{"compound": "cesium chromium titanium sulfide Cs2CrTiS4", "space_group": "#70", "method": "r2SCAN+rVV10", "principal component of the electric field gradient at the cesium site [×10²¹ V/m²]": 5.64, "(Vxx − Vyy)/Vzz at the Cs site": 0.20, "size of the Cs NMR quadrupolar coupling CQ [MHz]": 0.468, "highest zero-field quadrupole resonance frequency of the Cs nuclei [MHz]": 0.100, "principal component of the electric field gradient at the chromium site [×10²¹ V/m²]": 3.80, "(Vxx − Vyy)/Vzz at the Cr site": 0.94}
{"compound": "BaCa2Ga2Al3", "space_group": "P63/mmc", "method": "r²SCAN", "principal component of the electric field gradient at the aluminum site [×10²¹ V/m²]": 0.58, "(Vxx − Vyy)/Vzz at the Al site": 0.22, "size of the Al NMR quadrupolar coupling CQ [MHz]": 2.07, "highest zero-field quadrupole resonance frequency of the Al nuclei [MHz]": 0.614}
{"compound": "Ba4AsP2", "space_group": "#122", "method": "r2SCAN+rVV10", "principal component of the electric field gradient at the barium site [×10²¹ V/m²]": -7.01, "(Vxx − Vyy)/Vzz at the Ba site": 0.16, "size of the Ba NMR quadrupolar coupling CQ [MHz]": 40.0, "highest zero-field quadrupole resonance frequency of the Ba nuclei [MHz]": 20.1, "principal component of the electric field gradient at the arsenic site [×10²¹ V/m²]": 0.89, "(Vxx − Vyy)/Vzz at the As site": 0.00}
{"compound": "NiV(BO3)2", "space_group": "P-1", "method": "r2SCAN+U", "principal component of the electric field gradient at the nickel site [×10²¹ V/m²]": -1.27, "(Vxx − Vyy)/Vzz at the Ni site": 0.27, "size of the Ni NMR quadrupolar coupling CQ [MHz]": 4.97, "highest zero-field quadrupole resonance frequency of the Ni nuclei [MHz]": 2.52, "principal component of the electric field gradient at the vanadium site [×10²¹ V/m²]": 9.46, "(Vxx − Vyy)/Vzz at the V site": 0.35}
{"compound": "Cd(NH2)I", "space_group": "Pmma", "method": "r2SCAN+rVV10", "principal component of the electric field gradient at the cadmium site [×10²¹ V/m²]": -32.2, "(Vxx − Vyy)/Vzz at the Cd site": 0.06, "principal component of the electric field gradient at the nitrogen site [×10²¹ V/m²]": 3.30, "(Vxx − Vyy)/Vzz at the N site": 0.75, "size of the N NMR quadrupolar coupling CQ [MHz]": 1.63, "highest zero-field quadrupole resonance frequency of the N nuclei [MHz]": 1.53}
{"compound": "lithium cadmium silicide Li3CdSi", "space_group": "#63", "method": "r²SCAN", "principal component of the electric field gradient at the cadmium site [×10²¹ V/m²]": 5.94, "(Vxx − Vyy)/Vzz at the Cd site": 0.91, "principal component of the electric field gradient at the silicon site [×10²¹ V/m²]": -0.97, "(Vxx − Vyy)/Vzz at the Si site": 0.85}
{"compound": "sodium calcium gallium phosphide Na3Ca3GaP4", "space_group": "#186", "method": "r²SCAN", "principal component of the electric field gradient at the sodium site [×10²¹ V/m²]": 1.26, "(Vxx − Vyy)/Vzz at the Na site": 1, "size of the Na NMR quadrupolar coupling CQ [MHz]": 3.16, "highest zero-field quadrupole resonance frequency of the Na nuclei [MHz]": 1.82, "principal component of the electric field gradient at the calcium site [×10²¹ V/m²]": -1.07, "(Vxx − Vyy)/Vzz at the Ca site": 0.90}
{"compound": "intermetallic Pd6AuBi2", "space_group": "#12", "method": "r²SCAN", "principal component of the electric field gradient at the bismuth site [×10²¹ V/m²]": -8.19, "(Vxx − Vyy)/Vzz at the Bi site": 0.30, "size of the Bi NMR quadrupolar coupling CQ [MHz]": 83.5, "highest zero-field quadrupole resonance frequency of the Bi nuclei [MHz]": 13.8}
{"compound": "intermetallic Fe2Pt3Ag", "space_group": "#123", "method": "r²SCAN", "principal component of the electric field gradient at the iron site [×10²¹ V/m²]": 1.53, "(Vxx − Vyy)/Vzz at the Fe site": 0.00, "principal component of the electric field gradient at the silver site [×10²¹ V/m²]": -1.81, "(Vxx − Vyy)/Vzz at the Ag site": 0.00}
{"compound": "stannite Cu2CdGeSe4", "space_group": "I-42m", "method": "r²SCAN", "principal component of the electric field gradient at the copper site [×10²¹ V/m²]": -0.64, "(Vxx − Vyy)/Vzz at the Cu site": 0.00, "size of the Cu NMR quadrupolar coupling CQ [MHz]": 3.39, "highest zero-field quadrupole resonance frequency of the Cu nuclei [MHz]": 1.69, "principal component of the electric field gradient at the cadmium site [×10²¹ V/m²]": 4.14, "(Vxx − Vyy)/Vzz at the Cd site": 0.00}
{"compound": "thallium lead tantalum oxide Tl2PbTa2O7", "space_group": "#139", "method": "r²SCAN", "principal component of the electric field gradient at the thallium site [×10²¹ V/m²]": 7.68, "(Vxx − Vyy)/Vzz at the Tl site": 0.00, "principal component of the electric field gradient at the lead site [×10²¹ V/m²]": 5.49, "(Vxx − Vyy)/Vzz at the Pb site": 0.00, "principal component of the electric field gradient at the tantalum site [×10²¹ V/m²]": -10.9, "(Vxx − Vyy)/Vzz at the Ta site": 0.00}
{"compound": "intermetallic Sr2NiPt2", "space_group": "#71", "method": "r²SCAN", "principal component of the electric field gradient at the strontium site [×10²¹ V/m²]": -6.37, "(Vxx − Vyy)/Vzz at the Sr site": 0.77, "size of the Sr NMR quadrupolar coupling CQ [MHz]": 47.0, "highest zero-field quadrupole resonance frequency of the Sr nuclei [MHz]": 7.44, "principal component of the electric field gradient at the nickel site [×10²¹ V/m²]": 2.38, "(Vxx − Vyy)/Vzz at the Ni site": 0.22}